crystal, space group, functional, result
FeCoGaSi, F-43m, r2SCAN + SOC, orbital moment μL of Co for spins parallel to the c axis 0.012 Bohr magnetons
NaMnPdO₄, Imma, r2SCAN + SOC, orbital moment μL of Mn for spins parallel to the c axis -0.019 Bohr magnetons
Hf2CoAs2, P63/mmc, r2SCAN + SOC, orbital moment μL of Co for spins parallel to the c axis 0.026 Bohr magnetons; orbital moment of Co for a-axis magnetisation 0.074 Bohr magnetons
RaYCuFeO₅, P4mm, r2SCAN + SOC, orbital moment μL of Cu for spins parallel to the c axis 0.065 Bohr magnetons; orbital moment μL of Fe for spins parallel to the c axis 0.016 Bohr magnetons; orbital moment of Cu for a-axis magnetisation 0.019 Bohr magnetons; orbital moment of Fe for a-axis magnetisation 0.015 Bohr magnetons
NiRhPtSn, F-43m, r2SCAN + SOC, orbital moment of Ni for a-axis magnetisation 0.051 Bohr magnetons; orbital moment of Rh for a-axis magnetisation 0.009 Bohr magnetons; orbital moment of Pt for a-axis magnetisation -0.005 Bohr magnetons
KGeVSe₃, P2₁/m, r2SCAN + SOC, orbital moment μL of V for b-axis magnetisation -0.017 Bohr magnetons
ScZrNi₁₀, Pmmm, r2SCAN + SOC, orbital moment of Sc for a-axis magnetisation -0.002 Bohr magnetons; orbital moment of Zr for a-axis magnetisation -0.003 Bohr magnetons; orbital moment μL of Sc for spins parallel to the c axis -0.003 Bohr magnetons
MnCo₃, Pm-3m, r2SCAN + SOC, orbital moment of Mn for a-axis magnetisation 0.008 Bohr magnetons; orbital moment of Co for a-axis magnetisation 0.080 Bohr magnetons
Zr₃Co₂IrGa₃, P-62m, r2SCAN + SOC, orbital moment μL of Co for spins parallel to the c axis 0.039 Bohr magnetons; orbital moment of Co for a-axis magnetisation 0.049 Bohr magnetons
Ce₂Fe₁₂Co₅, R-3m, r2SCAN + SOC, orbital moment μL of Ce for spins parallel to the c axis -0.279 Bohr magnetons; orbital moment of Ce for a-axis magnetisation -0.308 Bohr magnetons
YFeCo₃B, P6/mmm, r2SCAN + SOC, orbital moment μL of Co for spins parallel to the c axis 0.070 Bohr magnetons; orbital moment of Co for a-axis magnetisation 0.064 Bohr magnetons
CaCoNi, Imma, r2SCAN + SOC, orbital moment μL of Ni for spins parallel to the c axis 0.026 Bohr magnetons; orbital moment μL of Co for spins parallel to the c axis 0.079 Bohr magnetons
CrPd₃Pt₄, I4/mmm, r2SCAN + SOC, orbital moment μL of Cr for spins parallel to the c axis 0.074 Bohr magnetons; orbital moment of Cr for a-axis magnetisation 0.124 Bohr magnetons
FePd₉Ag₂, P4/mmm, r2SCAN + SOC, orbital moment μL of Fe for spins parallel to the c axis 0.050 Bohr magnetons
TaFeIrPt, Pmmm, r2SCAN + SOC, orbital moment of Ir for a-axis magnetisation 0.004 Bohr magnetons; orbital moment of Pt for a-axis magnetisation 0.002 Bohr magnetons
MoCoIr₂, Amm2, r2SCAN + SOC, orbital moment of Co for a-axis magnetisation 0.054 Bohr magnetons
KCo₂S₂, I4/mmm, r2SCAN + SOC, orbital moment of Co for a-axis magnetisation 0.084 Bohr magnetons
V₂NiPt₈, Immm, r2SCAN + SOC, orbital moment μL of V for b-axis magnetisation 0.007 Bohr magnetons
Mg₂CrO₄, C2/c, r2SCAN + SOC, orbital moment μL of Cr for b-axis magnetisation -0.047 Bohr magnetons
CsCr(SO₄)₂, P-3, r2SCAN + SOC, orbital moment μL of Cr for spins parallel to the c axis -0.029 Bohr magnetons; orbital moment of Cr for a-axis magnetisation -0.028 Bohr magnetons
Sc₂CrF₈, C2/m, r2SCAN + SOC, orbital moment μL of Cr for b-axis magnetisation -0.034 Bohr magnetons; Cr orbital moment for magnetization along [0.48 0 1] -0.025 Bohr magnetons
Sc₃Co₈Sn, P3m1, r2SCAN + SOC, Sn orbital moment for magnetization along [0.13 −0.13 1] -0.003 Bohr magnetons; Sn orbital moment for magnetization along [110] -0.003 Bohr magnetons
CrIr8, I4/mmm, r2SCAN + SOC, orbital moment μL of Cr for spins parallel to the c axis 0.070 Bohr magnetons; orbital moment of Cr for a-axis magnetisation 0.089 Bohr magnetons
VCoRuAl, F-43m, r2SCAN + SOC, orbital moment μL of Co for spins parallel to the c axis 0.040 Bohr magnetons; orbital moment of Ru for a-axis magnetisation 0.004 Bohr magnetons
LiTiI₄, P2/m, r2SCAN + SOC, Ti orbital moment for magnetization along [1 0 0.63] 0.034 Bohr magnetons; Ti orbital moment for magnetization along [−0.56 0 1] -0.046 Bohr magnetons
TiNbCo₂, P4/mmm, r2SCAN + SOC, orbital moment μL of Ti for spins parallel to the c axis -0.007 Bohr magnetons; orbital moment μL of Nb for spins parallel to the c axis -0.010 Bohr magnetons; orbital moment μL of Co for spins parallel to the c axis 0.049 Bohr magnetons; orbital moment of Nb for a-axis magnetisation -0.012 Bohr magnetons; orbital moment of Co for a-axis magnetisation 0.050 Bohr magnetons
HfTaCo₂, Cmcm, r2SCAN + SOC, orbital moment of Hf for a-axis magnetisation -0.006 Bohr magnetons; orbital moment of Co for a-axis magnetisation 0.078 Bohr magnetons; orbital moment μL of Co for spins parallel to the c axis 0.080 Bohr magnetons
Sc₁₂Fe₆Sb, Im-3, r2SCAN + SOC, orbital moment of Fe for a-axis magnetisation 0.037 Bohr magnetons
MgCo₄As₂, P4₂/mnm, r2SCAN + SOC, orbital moment μL of Co for spins parallel to the c axis 0.067 Bohr magnetons; orbital moment of Co for a-axis magnetisation 0.056 Bohr magnetons
Ta₄FeRh, P4/mcc, r2SCAN + SOC, orbital moment μL of Fe for spins parallel to the c axis 0.075 Bohr magnetons; orbital moment of Ta for a-axis magnetisation -0.008 Bohr magnetons; orbital moment of Fe for a-axis magnetisation 0.052 Bohr magnetons; orbital moment of Rh for a-axis magnetisation 0.004 Bohr magnetons
ScVO₂Br₂, Pmm2, r2SCAN + SOC, orbital moment of V for a-axis magnetisation -0.029 Bohr magnetons; orbital moment μL of V for b-axis magnetisation -0.026 Bohr magnetons
MnWF₆, R-3, r2SCAN + SOC, orbital moment of Mn for a-axis magnetisation 0.003 Bohr magnetons; orbital moment of W for a-axis magnetisation -0.409 Bohr magnetons